Calculated properties

r2SCAN gives Cr₃SnN [P-4m2, tetragonal] a Cp(300 K) of 113.5 J/(mol K), a specific heat c at T = 300 K of 0.393 kJ/(kg K) and a molar electronic heat capacity Ce of 2.0 J/(mol K).
PET-OMAD-S (machine-learned potential) predicts that HfN [P63/mmc] has an entropy S at T = 298.15 K of 43.26 J/(mol K). Experimentally, HfN (Fm-3m) has a standard entropy of 45 J/(mol K) (298 K).
r2SCAN predicts that Y₃NiZn₃Ge₂ [P-62m, hexagonal] has an E_hull of 0.0 meV/atom, an E_coh of 3.95 eV per atom, a N(EF) of 0.36 per eV per atom, a bare linear specific-heat coefficient γb of 7.74 mJ/(mol K²) and a mass per unit volume of 6.51 g/cm³.
r2SCAN+rVV10 gives cotunnite (PbCl2) [Pnma] a constant-volume heat capacity at 50 K of 35.1 J/(mol K), a constant-volume heat capacity at 100 K of 57.9 J/(mol K), a constant-volume heat capacity at 200 K of 69.6 J/(mol K), a constant-volume heat capacity at 298 K of 72.3 J/(mol K), a constant-volume heat capacity at 600 K of 74.1 J/(mol K) and a constant-volume heat capacity at 1000 K of 74.7 J/(mol K). Measurements on PbCl2 (Pnma) find a heat capacity of 77.1 J/(mol K) (C23, 298.15 K).
r2SCAN predicts that CuCdF₄ [I4/mcm, tetragonal] has a lattice vibrational entropy at 50 K of 12.6 J/(mol K), a lattice vibrational entropy at 100 K of 45.0 J/(mol K), a lattice vibrational entropy at 200 K of 107.4 J/(mol K), a lattice vibrational entropy at 298 K of 156.0 J/(mol K), a lattice vibrational entropy at 600 K of 252.6 J/(mol K) and a lattice vibrational entropy at 1000 K of 327.0 J/(mol K).
r2SCAN, quasi-harmonic to first order, at constant pressure, with the electrons' part, if any predicts that karrooite (MgTi₂O₅) has a CP (r²SCAN, T = 300 K) of 148.8 J/(mol K). In experiments on it, the heat capacity is 146.65 J/(mol K) (298 K).
r2SCAN+rVV10 predicts that AgInGeSe₄ [I-4, tetragonal] has a lattice vibrational entropy at 50 K of 49.0 J/(mol K), a lattice vibrational entropy at 100 K of 116.9 J/(mol K), a lattice vibrational entropy at 200 K of 215.6 J/(mol K), a lattice vibrational entropy at 298 K of 280.0 J/(mol K), a lattice vibrational entropy at 600 K of 399.0 J/(mol K) and a lattice vibrational entropy at 1000 K of 487.2 J/(mol K).
r2SCAN predicts that SrPt₂In₂ [C2/m, monoclinic] has an E_hull of 31 meV/atom, an E_coh of 4.37 eV per atom, a N(EF) of 0.36 per eV per atom, a bare linear specific-heat coefficient γb of 4.30 mJ/(mol K²), a mass per unit volume of 9.83 g/cm³ and a formation enthalpy with spin-orbit coupling of -0.750 eV per atom.